Calculations on CuI:Zn ([Zn] = 10^16 cm⁻³, growth temperature 350 °C, anion share 0.7) with VASP (PBEsol with hybrid band edges) yield a decimal logarithm of the hole number density per cubic centimetre of 19.07.
With VASP (PBEsol), we obtain for 10^17.7 cm⁻³ Al-doped 4H-SiC from growth at 2200 °C and anion share 0 a decimal logarithm of the hole number density per cubic centimetre of 17.22, an acceptor transition level relative to the VBM of 0.160 eV, a solid solubility as log10(atoms/cm³) of 20.37 and a dopant supersaturation of -1.65 eV.